Calculated properties

At the HSE06+D3(BJ) level, trigonal Ca6SO2Br6 in P-31m shows a lowest zone-center optical phonon frequency (negative if imaginary) of 59.50 1/cm. According to r²SCAN, tetragonal Ga2Te5 in I4/m ([100] axis strained uniaxially by +0.75%) has a lowest zone-center optical phonon frequency (negative if imaginary) of 65.54 1/cm. Experimentally, SnCaO3 (Pnma) has a thermal conductivity of 0.0302 W/(cm K), or 3.02 W/(m K) (317.9 K, specimen density 5.08 g/cm3, 0.57% water absorption, second run), a thermal conductivity of 0.03 W/(cm K) (ceramic, 337.4 K, sample density 5.08 g/cm3, water absorption 0.57%, longitudinal heat flow) and a thermal conductivity of 0.0327 W/(cm K), or 3.27 W/(m K) (318.7 K, specimen density 5.08 g/cm3, 0.57% water absorption). According to GGA-PBEsol, ilmenite-type SnCaO3 has a lowest zone-center optical phonon frequency (negative if imaginary) of 151.8 1/cm, an isotropic average of the lattice thermal conductivity tensor at 300 K of 11.06 W m-1 K-1, a phonon thermal conductivity perpendicular to the c-axis at 300 K of 12.28 W m-1 K-1, a c-axis component of the lattice thermal conductivity tensor at 300 K of 8.633 W m-1 K-1 and an isotopically pure lattice thermal conductivity κ_pure at 300 K, averaged over x, y and z of 11.22 W m-1 K-1. According to Stillinger-Weber (force field), rhombohedral ordered Cd0.8Zn0.2S0.2Te0.8 in R3m has a lowest zone-center optical phonon frequency (negative if imaginary) of 30.99 1/cm. According to r²SCAN, hexagonal CuGdO2 in P63/mmc (at 1.5 gigapascals) has a lowest zone-center optical phonon frequency (negative if imaginary) of 26.87 1/cm. At the vdW-DF-cx level, CaAlF6 in Fm-3m shows a lowest zone-center optical phonon frequency (negative if imaginary) of -38.36 1/cm. According to r²SCAN, C54 TiSi2 ((001)-plane biaxial strain: -2.4%) has a lowest zone-center optical phonon frequency (negative if imaginary) of 202.3 1/cm. According to r²SCAN, GaAl5PAs5 in P3m1 has a lowest zone-center optical phonon frequency (negative if imaginary) of 45.03 1/cm.